Calculated properties

| formula | symmetry | functional | result |
|---|---|---|---|
| LuWO4Cl | C2/m, no. 12 | DFT (r2SCAN) | cell volume V (28 atoms) 469.0 Å³; volume per atom 16.75 Å³ |
| Ga3Al2N4P | R3m, no. 160 | DFT (r2SCAN) | cell volume V (hexagonal axes) 375.2 Å³; number of atoms in the cell 30 |
| Ir | - | DFT (r2SCAN) | cell volume V (4 atoms) 56.80 Å³ |
| MnFeNi6 | P4/mmm, no. 123 | MACE-MPA-0 (machine-learned potential) | cell volume V 180.8 Å³; number of atoms in the cell 16 |
| Hg3NCl3 | Pm, no. 6 | PET-OMat-S (machine-learned potential) | cell volume V 186.1 Å³; number of atoms in the cell 7; volume per atom 26.59 Å³ |
| VCo2Ir | P4/mmm, no. 123 | DFT (r2SCAN) | cell volume V (Z = 1) 48.12 Å³ |
| Pb2HfTiO6 | P4mm | MACE-MPA-0 (machine-learned potential) | cell volume V 138.2 Å³; number of formula units Z 1 |
| ordered LiCl0.8Br0.2 | Immm, no. 71 | DFT-PBEsol | cell volume V 339.0 Å³; number of atoms in the cell 20 |
| InGaBi2S2 | Cm, no. 8 | BEEF-vdW | cell volume V 382.4 Å³; number of formula units Z 2 |
| Ca4Cl3FAt4 | I-42m | HSE06+D3 | cell volume V (24 atoms) 738.6 Å³ |
| NiRh7 | Fm-3m, no. 225 | DFT (r2SCAN) | cell volume V 431.0 Å³; number of formula units Z 4 |
| Sr2SnRuO6 | I4/m, no. 87 | DFT (r2SCAN) | cell volume V (20 atoms) 257.1 Å³ |